{"compound": "Mg2As", "space_group": "I4/mmm", "method": "DFT-r2SCAN", "As 4s electron count per atom (filled states)": 1.8, "occupied As 4s band centre relative to EF [eV]": -11.41, "As 4p electron count per atom (filled states)": 4.9, "occupied As 4p band centre relative to EF [eV]": -3.39}
{"compound": "In9Co4Zr11", "space_group": "Cmmm", "method": "DFT-r2SCAN", "Zr 4d electron count per atom (filled states)": 3.1, "occupied Zr 4d band centre relative to EF [eV]": -1.94, "Co 3d electron count per atom (filled states)": 7.8, "occupied Co 3d band centre relative to EF [eV]": -2.25, "In 5s electron count per atom (filled states)": 1.1, "occupied In 5s band centre relative to EF [eV]": -6.33}
{"compound": "AlGaIr2Fe2Zr2", "space_group": "P-4m2", "method": "DFT-r2SCAN", "Ga 4s electron count per atom (filled states)": 1.2, "occupied Ga 4s band centre relative to EF [eV]": -7.37, "Ga 4p electron count per atom (filled states)": 2.6, "occupied Ga 4p band centre relative to EF [eV]": -3.42, "Al 3p electron count per atom (filled states)": 2.4, "occupied Al 3p band centre relative to EF [eV]": -3.50}
{"compound": "MgIn2I6", "space_group": "R3", "method": "r²SCAN+rVV10", "In 5s electron count per atom (filled states)": 1.5, "occupied In 5s band center relative to the valence band maximum [eV]": -3.79, "In 5p electron count per atom (filled states)": 1.3, "I 5p electron count per atom (filled states)": 5.3, "occupied I 5p band center relative to the valence band maximum [eV]": -2.18}